Compound; Space group; Functional; Magnitude of the Ti quadrupole coupling constant [MHz]; Highest nuclear quadrupole resonance frequency of titanium [MHz]; Electric field gradient Vzz at Cu [×10²¹ V/m²]; ηQ(Cu); Magnitude of the Cu quadrupole coupling constant [MHz]; Highest nuclear quadrupole resonance frequency of copper [MHz]
orthorhombic CuTi2Zr; Immm, No. 71; r2SCAN; 9.69; 1.87; -0.84; 0.33; 4.47; 2.28